LiPt [P-6m2] by r2SCAN -> unit cell volume 27.19 Å³, number of formula units Z 1
BiLiS2 [R-3m] by optB88-vdW -> unit cell volume (hexagonal axes, Z = 3) 263.9 Å³, volume per atom 21.99 Å³